Computed values

At the r2SCAN level, BaIr2Al2 [P4/nmm] shows an interband ε2 (0.5 eV) of 30, an interband ε2 (0.75 eV) of 28, an interband ε2 (1 eV) of 27, an interband ε2 (1.25 eV) of 22, an interband ε2 (1.5 eV) of 25 and an interband ε2 (2 eV) of 21.